First-principles data

BaPd8P2 in C2/m by r²SCAN => field gradient Vzz (Ba) 6.09 ×10²¹ V/m², field gradient's asymmetry (Ba) 0.64, quadrupole coupling size (Ba) 34.7 MHz, highest NQR line (Ba) 18.5 MHz, field gradient Vzz (P) -2.84 ×10²¹ V/m², field gradient's asymmetry (P) 0.90
PbMgCdF6 in P-31c, trigonal by r²SCAN => field gradient Vzz (Pb) -1.19 ×10²¹ V/m², field gradient's asymmetry (Pb) 0.00, field gradient Vzz (Mg) 0.23 ×10²¹ V/m², field gradient's asymmetry (Mg) 0.00, quadrupole coupling size (Mg) 1.08 MHz, highest NQR line (Mg) 0.325 MHz
SrRhCu3 in Cmcm, orthorhombic by r²SCAN => field gradient Vzz (Sr) -6.83 ×10²¹ V/m², field gradient's asymmetry (Sr) 0.42, quadrupole coupling size (Sr) 50.3 MHz, highest NQR line (Sr) 8.27 MHz, field gradient Vzz (Rh) 3.43 ×10²¹ V/m², field gradient's asymmetry (Rh) 0.85
MoPd3 in Pmmn, orthorhombic by r²SCAN => field gradient Vzz (Mo) -1.07 ×10²¹ V/m², field gradient's asymmetry (Mo) 0.53, quadrupole coupling size (Mo) 0.571 MHz, highest NQR line (Mo) 0.163 MHz
KAc5Se8 in I-4 by r2SCAN+rVV10 => field gradient Vzz (K) 0.87 ×10²¹ V/m², field gradient's asymmetry (K) 0.00, quadrupole coupling size (K) 1.27 MHz, highest NQR line (K) 0.634 MHz
AgCu2SiF8 in P-1, triclinic by r2SCAN+U => field gradient Vzz (Ag) 10.4 ×10²¹ V/m², field gradient's asymmetry (Ag) 0.92, field gradient Vzz (Cu) 8.18 ×10²¹ V/m², field gradient's asymmetry (Cu) 0.74, quadrupole coupling size (Cu) 43.5 MHz, highest NQR line (Cu) 23.7 MHz
Cs4Mg2PbSn in Amm2, orthorhombic by r²SCAN => field gradient Vzz (Mg) -3.87 ×10²¹ V/m², field gradient's asymmetry (Mg) 0.16, quadrupole coupling size (Mg) 18.6 MHz, highest NQR line (Mg) 5.55 MHz, field gradient Vzz (Pb) 10.8 ×10²¹ V/m², field gradient's asymmetry (Pb) 0.44
Hf2NiGeSi in C2/m, monoclinic by r²SCAN => field gradient Vzz (Ni) 2.32 ×10²¹ V/m², field gradient's asymmetry (Ni) 0.34, quadrupole coupling size (Ni) 9.07 MHz, highest NQR line (Ni) 4.62 MHz, field gradient Vzz (Ge) 7.89 ×10²¹ V/m², field gradient's asymmetry (Ge) 0.26
SrRhPdGa2 in I-4m2, tetragonal by r²SCAN => field gradient Vzz (Pd) 3.08 ×10²¹ V/m², field gradient's asymmetry (Pd) 0.00, quadrupole coupling size (Pd) 49.2 MHz, highest NQR line (Pd) 14.8 MHz, field gradient Vzz (Ga) -2.27 ×10²¹ V/m², field gradient's asymmetry (Ga) 0.18
Hf6AlSn in P4/mmm, tetragonal by r²SCAN => field gradient Vzz (Al) -0.44 ×10²¹ V/m², field gradient's asymmetry (Al) 0.00, quadrupole coupling size (Al) 1.55 MHz, highest NQR line (Al) 0.466 MHz, field gradient Vzz (Sn) -0.28 ×10²¹ V/m², field gradient's asymmetry (Sn) 0.00
Y4PSeS2 in P2/m, monoclinic by r²SCAN => field gradient Vzz (P) -0.32 ×10²¹ V/m², field gradient's asymmetry (P) 0.42, field gradient Vzz (Se) 1.45 ×10²¹ V/m², field gradient's asymmetry (Se) 0.58
C12H16FeN2O8 in P-1 by r2SCAN+rVV10 => field gradient Vzz (N) -7.24 ×10²¹ V/m², field gradient's asymmetry (N) 0.21, quadrupole coupling size (N) 3.58 MHz, highest NQR line (N) 2.87 MHz, field gradient Vzz (Fe) 18.7 ×10²¹ V/m², field gradient's asymmetry (Fe) 0.33
FrAu3S2 in P-3m1, trigonal by r2SCAN+rVV10 => field gradient Vzz (Fr) 11.9 ×10²¹ V/m², field gradient's asymmetry (Fr) 0.00, field gradient Vzz (S) -0.78 ×10²¹ V/m², field gradient's asymmetry (S) 0.00, quadrupole coupling size (S) 1.30 MHz, highest NQR line (S) 0.651 MHz
Ca2Ir2ZnIn3 in Cm by r²SCAN => field gradient Vzz (Zn) 4.93 ×10²¹ V/m², field gradient's asymmetry (Zn) 0.22, quadrupole coupling size (Zn) 14.5 MHz, highest NQR line (Zn) 4.32 MHz
Na3Tl3GeI8 in R-3m, rhombohedral by r2SCAN+rVV10 => field gradient Vzz (Na) 0.135 ×10²¹ V/m², field gradient's asymmetry (Na) 0.60, quadrupole coupling size (Na) 0.340 MHz, highest NQR line (Na) 0.180 MHz, field gradient Vzz (Tl) -5.02 ×10²¹ V/m², field gradient's asymmetry (Tl) 0.58
K8Bi2Te in Immm by r2SCAN+rVV10 => field gradient Vzz (Bi) -12.9 ×10²¹ V/m², field gradient's asymmetry (Bi) 0.11, quadrupole coupling size (Bi) 132 MHz, highest NQR line (Bi) 22.0 MHz, field gradient Vzz (Te) 9.48 ×10²¹ V/m², field gradient's asymmetry (Te) 0.32
TlLaTiS4 in P21/m by r2SCAN+rVV10 => field gradient Vzz (Tl) 3.41 ×10²¹ V/m², field gradient's asymmetry (Tl) 0.87, field gradient Vzz (La) 9.64 ×10²¹ V/m², field gradient's asymmetry (La) 0.45, quadrupole coupling size (La) 48.0 MHz, highest NQR line (La) 10.1 MHz
AlSnS2 in R-3m, rhombohedral by r²SCAN => field gradient Vzz (S) 4.09 ×10²¹ V/m², field gradient's asymmetry (S) 0.00, quadrupole coupling size (S) 6.87 MHz, highest NQR line (S) 3.43 MHz
AgZn4Al5 in C2/m, monoclinic by r²SCAN => field gradient Vzz (Ag) -1.27 ×10²¹ V/m², field gradient's asymmetry (Ag) 0.64
C32H28Cl2CuN4 in P-1, triclinic by r2SCAN+rVV10 => field gradient Vzz (Cu) -3.20 ×10²¹ V/m², field gradient's asymmetry (Cu) 0.89, quadrupole coupling size (Cu) 17.0 MHz, highest NQR line (Cu) 9.57 MHz, field gradient Vzz (Cl) 13.6 ×10²¹ V/m², field gradient's asymmetry (Cl) 0.35
calcium hafnate in Imma, orthorhombic by r²SCAN => field gradient Vzz (Ca) -2.97 ×10²¹ V/m², field gradient's asymmetry (Ca) 0.51, quadrupole coupling size (Ca) 2.93 MHz, highest NQR line (Ca) 0.610 MHz, field gradient Vzz (Hf) -7.07 ×10²¹ V/m², field gradient's asymmetry (Hf) 0.17
Ti2VGaC in P4/mmm, tetragonal by r²SCAN => field gradient Vzz (C) -0.70 ×10²¹ V/m², field gradient's asymmetry (C) 0.00
CaNi2TeO6 in R3 by r2SCAN+U => field gradient Vzz (Ca) 1.76 ×10²¹ V/m², field gradient's asymmetry (Ca) 0.00, quadrupole coupling size (Ca) 1.74 MHz, highest NQR line (Ca) 0.373 MHz, field gradient Vzz (Te) 0.59 ×10²¹ V/m², field gradient's asymmetry (Te) 0.00
BaCu2Ga3 in Cmcm, orthorhombic by r²SCAN => field gradient Vzz (Ba) -10.9 ×10²¹ V/m², field gradient's asymmetry (Ba) 0.18, quadrupole coupling size (Ba) 62.2 MHz, highest NQR line (Ba) 31.3 MHz, field gradient Vzz (Cu) -1.61 ×10²¹ V/m², field gradient's asymmetry (Cu) 0.75
TlMnCr2O8 in C2/m, monoclinic by r2SCAN+U => field gradient Vzz (Tl) -11.1 ×10²¹ V/m², field gradient's asymmetry (Tl) 0.07, field gradient Vzz (Mn) -3.47 ×10²¹ V/m², field gradient's asymmetry (Mn) 0.03, quadrupole coupling size (Mn) 27.7 MHz, highest NQR line (Mn) 8.30 MHz
HfZr14Ta in Amm2 by r²SCAN => field gradient Vzz (Hf) -5.56 ×10²¹ V/m², field gradient's asymmetry (Hf) 0.35, quadrupole coupling size (Hf) 453 MHz, highest NQR line (Hf) 95.9 MHz, field gradient Vzz (Ta) 6.49 ×10²¹ V/m², field gradient's asymmetry (Ta) 0.97
C12H12CuN10O2 in P21/c by r2SCAN+rVV10 => field gradient Vzz (Cu) -14.8 ×10²¹ V/m², field gradient's asymmetry (Cu) 0.11, quadrupole coupling size (Cu) 78.9 MHz, highest NQR line (Cu) 39.5 MHz, field gradient Vzz (O) -12.2 ×10²¹ V/m², field gradient's asymmetry (O) 0.88
Mn4(C2O4)(PO4)2·2H2O in P21/c, monoclinic by r2SCAN+U+rVV10 => field gradient Vzz (C) 3.61 ×10²¹ V/m², field gradient's asymmetry (C) 0.32, field gradient Vzz (P) -1.41 ×10²¹ V/m², field gradient's asymmetry (P) 0.54
Ta4ZnC3 in P63/mmc, hexagonal by r²SCAN => field gradient Vzz (Zn) -6.73 ×10²¹ V/m², field gradient's asymmetry (Zn) 0.00, quadrupole coupling size (Zn) 19.8 MHz, highest NQR line (Zn) 5.95 MHz
Ba2SrIn in P4mm by r²SCAN => field gradient Vzz (Sr) 0.77 ×10²¹ V/m², field gradient's asymmetry (Sr) 0.00, quadrupole coupling size (Sr) 5.65 MHz, highest NQR line (Sr) 0.941 MHz, field gradient Vzz (In) -6.33 ×10²¹ V/m², field gradient's asymmetry (In) 0.00
KV5S8 in Cm, monoclinic by r²SCAN => field gradient Vzz (K) 1.68 ×10²¹ V/m², field gradient's asymmetry (K) 0.83, quadrupole coupling size (K) 2.45 MHz, highest NQR line (K) 1.36 MHz
PtAg2Zn6 in C2/c, monoclinic by r²SCAN => field gradient Vzz (Ag) -3.24 ×10²¹ V/m², field gradient's asymmetry (Ag) 0.35